With r²SCAN, we obtain for HfTa2Mo3 (No. 123) an optical reflectivity R at 450 nm of 46 %, an optical reflectivity R at 550 nm of 48 %, an optical reflectivity R at 633 nm of 54 % and an optical reflectivity R at 650 nm of 56 %.

Calculations on n-type carriers in BiMg2InO6 (No. 146) with r2SCAN + SOC yield a Seebeck coefficient S at T = 600 K and doping concentration 1e+18 cm⁻³ of -453 uV/K, a Seebeck coefficient S at T = 600 K and doping concentration 1e+19 cm⁻³ of -259 uV/K and a Seebeck coefficient S at T = 600 K and doping concentration 1e+20 cm⁻³ of -99 uV/K.

With r2SCAN+D3(BJ), we obtain for BaBi2O4 (C2/m) (at 4.5 GPa) a lowest ω_opt(Γ) (< 0 if imaginary) of 44.20 1/cm.

With r2SCAN+rVV10, we obtain for C5H14AsF3O2P2 (No. 2) a distance to the convex hull of 34 meV/atom, an E_coh of 4.07 eV atom⁻¹ and a crystallographic density Dx of 1.96 g/cm^3.

With HSE, we obtain for K4NaCd3F12 (No. 229) a calculated spin-resolved band gap (one channel) of 6.24 eV.

With r²SCAN, we obtain for Mg2Zn16Ga (No. 160) an ε″ (interband, 0.5 eV) of 210, an ε″ (interband, 0.75 eV) of 112, an ε″ (interband, 1 eV) of 70, an ε″ (interband, 1.25 eV) of 49, an ε″ (interband, 1.5 eV) of 45 and an ε″ (interband, 2 eV) of 35.

Calculations on HfPd6Sn (No. 123) with r²SCAN yield a C11 of 258 GPa, a C12 of 139 GPa, a C13 of 139 GPa, a C33 of 249 GPa, a C44 of 90.7 GPa and a C66 of 91.8 GPa.

With r²SCAN, we obtain for La2FeIn8 (P4/mmm) a K0 of 58 GPa.

Calculations on Ba3Ga3N5 (No. 15) with r²SCAN (remark: without LO-TO splitting) yield an ω_max(Γ) of 655 1/cm.

With r2SCAN with HSE06 band edges, we obtain for a magnesium-for-gallium substitution in GaAlO3 (No. 155) (remark: further charges may be stable) an acceptor ionization energy (0/-1) of 1.33 eV and a (0/-1) level's depth below the conduction band minimum of 4.69 eV.

With r2SCAN+rVV10 with HSE06 band edges, we obtain for a tellurium vacancy defect in Mg5Te4Se (No. 156) (Wyckoff 1b, x = 1/3, y = 2/3, z = 0.82, at the chemical potential limit most favourable to the defect) (remark: further charges may be stable) a ΔHf (EF = E_VBM + Eg/2) of 1.21 eV.

With r²SCAN, we obtain for Nb3Fe8Ga (No. 156) a magnetic moment per atom of 1.35 μB per atom.